{"formula": "bixbyite Dy2O3", "xc": "r²SCAN", "root-mean-square displacement of Dy along one axis at 298 K [Å]": 0.062, "root-mean-square displacement of O along one axis at 298 K [Å]": 0.074}
{"formula": "fcc Rh (100)/orthorhombic CaZrO3 (100) interface", "xc": "r²SCAN+rVV10", "shortest film–substrate distance [Å]": 2.00, "interfacial dipole energy [eV]": 1.09}
{"formula": "triclinic Ag3Mn(PO4)2", "sg": "P-1", "xc": "r²SCAN+U", "mean Bader atomic volume of silver [Å3]": 17.8, "mean Bader atomic volume of manganese [Å3]": 8.0, "mean Bader atomic volume of phosphorus [Å3]": 2.7, "mean Bader atomic volume of oxygen [Å3]": 12.9}
{"formula": "trigonal RbLuCu2P2", "sg": "P-3m1", "xc": "HSE06", "theoretical electronic band gap [eV]": 0.00}
{"formula": "cubic Cs2LiPuCl6", "sg": "Fm-3m", "xc": "r²SCAN+rVV10", "formation enthalpy [eV per atom]": -2.42}
{"formula": "orthorhombic Fe2Zn", "sg": "Cmcm", "xc": "r²SCAN", "C44 [GPa]": 126, "C55 [GPa]": 43.9, "C66 [GPa]": 123}
{"formula": "Ti6PtBi", "sg": "Pm-3", "xc": "r²SCAN", "DOS at the Fermi level [per eV per atom]": 0.69}
{"formula": "monoclinic Tl3La2PuTe6", "sg": "C2/m", "xc": "r²SCAN+rVV10", "average electron effective mass [m₀]": 41.00}